Simulation summary

- MoB2S4 (space group R3m), temperature: 400, grain: 100: Boltzmann equation in r²SCAN+rVV10 average lattice thermal conductivity at 400 K from the Boltzmann transport equation with r2SCAN 62.67 W/(m K), 400 K lattice thermal conductivity (LTC) in the lowest-κ direction from r2SCAN Boltzmann transport calculations 2.20 W/(m K), anisotropy factor κ_lat(max)/κ_lat(min) at T = 400 K from the BTE with the r2SCAN meta-GGA 42.28, ⟨Γ/ω⟩ (phonon BTE, r2SCAN, 400 K) 0.40 %, coherence fraction κC/(κP + κC) at 400 K from r2SCAN BTE calculations 0.00 %, r2SCAN-BTE mean phonon thermal conductivity κph at 400 K with 100 nm grains 30.40 W/(m K)